We ran HSE06 on a (101)-oriented Au$_{5}$Zn$_{4}$Ge surface (P4/mmm, tetragonal) (film thickness 9.4 Å) and found that its theoretical electronic band gap is 0.00 eV.